Simulation summary

Formula; Space group; Case; Theory; Remark; Result
PbCuTm; #186; -; r2SCAN; 4f levels left out; "distance to the convex hull 30 meV per atom; electronic density of states at the Fermi level N(EF) 0.12 per eV per atom; band-structure Sommerfeld coefficient γ_band 0.84 mJ/(mol K²); ρ_calc 11.27 g/cm3; formation energy per atom including spin-orbit coupling -0.484 eV/atom"
CuNi₃; #221; -; r2SCAN; -; "constant-volume heat capacity at 50 K 14.8 J/(mol K); constant-volume heat capacity at 100 K 52.0 J/(mol K); constant-volume heat capacity at 200 K 83.2 J/(mol K); constant-volume heat capacity at 298 K 91.6 J/(mol K); constant-volume heat capacity at 600 K 97.6 J/(mol K); constant-volume heat capacity at 1000 K 99.2 J/(mol K)"
AgCdGaTe3; Cm; -; r2SCAN+rVV10; -; "lattice vibrational entropy at 50 K 59.4 J/(mol K); lattice vibrational entropy at 100 K 127.2 J/(mol K); lattice vibrational entropy at 200 K 218.4 J/(mol K); lattice vibrational entropy at 298 K 275.4 J/(mol K); lattice vibrational entropy at 600 K 378.0 J/(mol K); lattice vibrational entropy at 1000 K 454.2 J/(mol K)"
Pu₂Ce₃O₉; #119; -; r2SCAN; -; "distance to the convex hull 62 meV per atom; crystal binding energy relative to isolated atoms 6.75 eV/atom; electronic density of states at the Fermi level N(EF) 0.89 per eV per atom; band-structure Sommerfeld coefficient γ_band 29.3 mJ/(mol K²); ρ_calc 8.56 g/cm3; formation energy per atom including spin-orbit coupling -3.627 eV/atom"
Y5Cu2Sn; I4/mcm; -; r2SCAN; -; "distance to the convex hull 23 meV per atom; crystal binding energy relative to isolated atoms 4.34 eV/atom; electronic density of states at the Fermi level N(EF) 0.90 per eV per atom; band-structure Sommerfeld coefficient γ_band 16.96 mJ/(mol K²); ρ_calc 5.63 g/cm3; formation energy per atom including spin-orbit coupling -0.388 eV/atom"
IrRh₈; #139; -; r2SCAN; -; "distance to the convex hull 0.0 meV per atom; crystal binding energy relative to isolated atoms 5.64 eV/atom; electronic density of states at the Fermi level N(EF) 1.11 per eV per atom; band-structure Sommerfeld coefficient γ_band 23.49 mJ/(mol K²); ρ_calc 13.61 g/cm3; formation energy per atom including spin-orbit coupling -0.016 eV/atom"
Bi₂AuCa₄; #166; -; r2SCAN+rVV10; -; "distance to the convex hull 109 meV per atom; crystal binding energy relative to isolated atoms 3.43 eV/atom; electronic density of states at the Fermi level N(EF) 0.50 per eV per atom; band-structure Sommerfeld coefficient γ_band 8.26 mJ/(mol K²); ρ_calc 6.04 g/cm3; formation energy per atom including spin-orbit coupling -0.874 eV/atom"
MnB₄ (manganese tetraboride); #71; under +3% shear between [001] and [100]; PBEsol+DMFT; -; electronic specific heat coefficient 10.845 mJ/(mol K²)